compound & space group & method & maximum thickness-shear electromechanical coupling coefficient k² [%] & highest e_31,f under substrate clamping [C m⁻²] & (e_31,f²/ε)_max [GPa] \\
\hline
MgCdGe2P4 & I-4, #82 & r2SCAN & 0.3 & 0.12 & 0.1 \\
MgPtO3 & R3c, #161 & r2SCAN & 1.2 & 0.47 & 2.0 \\